DFT results

intermetallic Ti2Cd (I4/mmm), +1.6% biaxial strain in the (001) plane / MACE-MPA-0 (machine-learned potential) / minimum optical phonon frequency ω_min at the Γ point (imaginary modes negative) 110.0 cm⁻¹